Calculated properties

cubic tricesium hexafluoroaluminate (Fm-3m) was studied in r²SCAN, on the structure from PBE0, of the electrons alone, where its refractive index in r2SCAN equals 1.478 and its birefringence in r2SCAN equals 0.000.